Calculated properties

Within hybrid DFT (HSE06), barium strontium calcium sulfide (BaSr₂CaS₄) in #65 (ε_biax = -3% in the (001) plane, all other strains zero) (remark: doubtful) is found to have an electron effective mass of 0.40 m_e. scandium yttrium selenide (ScYSe₃) in #11 was studied in optB88-vdW (remark: doubtful), where its electron effective mass equals 0.85 m_e. Within r²SCAN+rVV10, Nb₃SI₃Cl₄ in #156 is found to have an electron effective mass of 2.60 m_e. C₄H₄TlI₃N₂ in #2 (+1.5% [010] uniaxial strain) was studied in r²SCAN+D3(BJ) (remark: doubtful), where its electron effective mass equals 2.12 m_e.